Calculated properties

At the DFT (r2SCAN) level, Ag_{Si} in non-crystalline Si3N4 (site-mean value, Fermi energy at the valence band edge, chemical potentials set by face-centered cubic silver and by elemental silicon) (remark: the same calculation in HSE06 failed its lab check in oxides; a learned potential made the glass) shows a ΔEf (charge state 0) of 7.94 eV, a ΔEf (charge state -1) of 8.35 eV, a ΔEf (charge state -2) of 9.42 eV and a ΔEf (charge state -3) of 11.38 eV.
According to DFT (r2SCAN), H_{N} in non-crystalline silicon-nitrogen-oxygen (36.4 at.% Si, 18.2 at.% N and 45.5 at.% O) (avg. over sites, EF = 0 at the VBM, H2 and N2 molecule references) (remark: the same calculation in HSE06 failed its lab check in oxides; a learned potential made the glass; a lower structure may be missing) has a ΔEf (charge state +2) of 1.13 eV, a ΔEf (charge state +1) of 2.48 eV, a ΔEf (charge state 0) of 3.51 eV and a ΔEf (charge state -1) of 7.04 eV.
According to DFT (r2SCAN), Si_{In} in non-crystalline indium-oxygen (40 at.% In and 60 at.% O) (mean over sites, Fermi level at the valence band's top, against Si and tetragonal In) (remark: the same calculation in HSE06 failed its lab check; a learned potential made the glass) has a ΔEf (charge state +1) of -4.45 eV.
At the DFT (r2SCAN) level, Eu_{Si} in non-crystalline silicon-nitrogen-oxygen (40 at.% Si, 40 at.% N and 20 at.% O) (mean over sites, Fermi level at the valence band's top, against distorted bcc Eu and Si) (remark: the same calculation in HSE06 failed its lab check in oxides; a learned potential made the glass) shows a ΔEf (charge state 0) of 2.55 eV, a ΔEf (charge state -1) of 3.29 eV and a ΔEf (charge state -2) of 6.12 eV.
At the DFT (r2SCAN) level, Cu_{Hf} in non-crystalline aluminum-hafnium-oxygen (25 at.% Al, 12.5 at.% Hf and 62.5 at.% O) (EF = E_VBM, μ_Cu = E(fcc Cu), μ_Hf = E(hcp Hf), energies per atom, average over sites) (remark: the same calculation in HSE06 failed its lab check; a learned potential made the glass) shows a ΔEf (charge state 0) of 10.77 eV, a ΔEf (charge state -1) of 11.20 eV, a ΔEf (charge state -2) of 12.78 eV and a ΔEf (charge state -3) of 16.14 eV.
According to DFT (r2SCAN), Sr_{Hf} in non-crystalline hafnium-oxygen (33.3 at.% Hf and 66.7 at.% O) (EF = E_VBM, μ_Sr = E(fcc Sr), μ_Hf = E(hcp Hf), energies per atom, average over sites) (remark: the same calculation in HSE06 failed its lab check; a learned potential made the glass) has a ΔEf (charge state 0) of 5.79 eV, a ΔEf (charge state -1) of 6.94 eV and a ΔEf (charge state -2) of 7.45 eV.
At the RPA+ on HSE06's orbitals level, a Schottky-type pair of vacancies in cesium chloride (CsCl) (CsCl-type) (remark: not checked against measurements) shows a defect formation energy (components far apart, each fully charged) of 1.47 eV.
At the DFT (r2SCAN) level, V_{La} in non-crystalline lanthanum-oxygen (40 at.% La and 60 at.% O) (mean over sites, Fermi level at the valence band's top, against double hcp La) (remark: the same calculation in HSE06 failed its lab check; a learned potential made the glass) shows a ΔEf (charge state -1) of 10.93 eV, a ΔEf (charge state -2) of 12.34 eV and a ΔEf (charge state -3) of 12.75 eV.